Computed values

| Compound | Symmetry | Theory | Remark | Longitudinal-optical (LO) phonon frequency at the Brillouin zone center [cm^-1] | measured |
|---|---|---|---|---|---|
| orthorhombic MoO3 | - | r2SCAN+D4 | the highest of several in any direction | 1064 | - |
| wurtzite CdSe | P63mc | DFT-PBE | the highest of several in any direction | 190 | zone-centre LO phonon = 210 cm⁻¹ |
| Cs2SnI6 | Fm-3m | RPBE | the highest of several | 156 | - |
| tetragonal BiOCl | P4/nmm | DFT-PBE | the highest of several in any direction | 510 | - |
| CdCl2 | R-3m | RPBE | it relaxed far from the starting structure; the highest of several in any direction | 211 | - |